DFT results

crystal & space group & system & functional & remark & vacuum work function [eV] \\
\hline
(111) cubic Co2FePb surface & Fm-3m & - & DFT-r2SCAN & - & 3.77 \\
Gd5Te7 & C2/m & (20-3) surface & DFT-r2SCAN & - & 4.12 \\
(010) δ-Ni5Ga3 surface & - & Ni3Ga termination above Ga & DFT-r2SCAN & - & 4.64 \\
(10-10) TiP-type ZrAs surface & P6_3/mmc & As (out of Zr2As) termination above 2 Zr (out of Zr2As) and 2 As & DFT-r2SCAN & - & 4.07 \\
(001) monoclinic Sr2SnGe surface & P2_1/m & Sr termination above Sn & DFT-r2SCAN & - & 1.93 \\
(103) tetragonal Mg2HfIr2Au surface & P4/mmm & - & DFT-PBEsol & - & 4.31 \\
NaLaPb2 & P4/mmm & (311) surface & DFT-r2SCAN & - & 2.99 \\
V6Ga2C & I4/mmm & (101) surface, 17.6 Å film & DFT (LDA) & - & 4.61 \\
(011) orthorhombic La3Al2 surface & Immm & - & DFT-r2SCAN & - & 2.90 \\
MgGaAl & I41/amd & (001) surface & DFT-r2SCAN & - & 3.60 \\
(0001) trigonal In2Te surface & P-3m1 & In termination above Te & r2SCAN+rVV10 & - & 3.81 \\
(010) orthorhombic V2FePt3 surface & Cmmm & 17.0 Å thick & DFT-r2SCAN & not the ground state; doubtful: the cells may be in different spin or electronic states, so their differences needn't come from the stated change & 4.67 \\
(10-12) hexagonal Ti3MoC4 surface & P6_3/mmc & - & DFT-r2SCAN & - & 3.90 \\
(112) orthorhombic HfMoN2 surface & Pnma & - & DFT-r2SCAN & - & 4.14 \\
(110) monoclinic CoPTe surface & P2_1/c & 12.2 Å thick & WC & - & 4.57 \\
(110) tetragonal Ti2MoAu surface & P4/mmm & 11.3 Å thick & HSEsol & - & 4.34 \\
HfNb6Mo2 & - & (001)-oriented slab, ≈9-Å-thick layer with the outermost Nb substituted by Ti, indices in the ordered crystal's lattice basis & DFT-HSE06 & - & 3.31 \\
Hf4TiN5 & I4/m & (110) surface, ending in HfN over TiN & DFT-r2SCAN & - & 2.55 \\
(001) tetragonal VOF surface & P4_12_12 & 6.1 Å thick & DFT (LDA) & - & 4.30 \\
Zr3O & P63/mcm & (11-22) surface & DFT-r2SCAN & - & 3.24 \\
(201) tetragonal Ti2CuIn surface & P4/mmm & - & r2SCAN+rVV10 & - & 4.07 \\
Hf2Ta3 & - & (001)-oriented slab, film thickness ~9 Å, {433}-oriented with respect to the parent cubic axes, Zr in place of the outermost Hf & WC & - & 3.33 \\
LiCdGe & P21/c & (011) surface & DFT-r2SCAN & - & 3.24 \\
(101) tetragonal Ca4SnP surface & P4/mmm & 8.2 Å thick & DFT (LDA) & - & 2.08 \\